First-principles data

Ti6In2N (P-3m1), at 3 GPa by PBEsol+DMFT → electronic specific-heat coefficient γ 36.558 mJ/(mol K²)
Ti4CO (I41md), (110) surface, 4.9 Å film by PBEsol+DMFT → electronic specific-heat coefficient γ 25.434 mJ/(mol K²)
Zr$_{2}$TiSi$_{2}$ (P4/mbm) by PBEsol+DMFT → electronic specific-heat coefficient γ 14.545 mJ/(mol K²)
La$_{2}$Co$_{3}$RhPt$_{6}$ (C2/m) by PBEsol+DMFT (remark: not the ground state) → electronic specific-heat coefficient γ 129.8 mJ/(mol K²)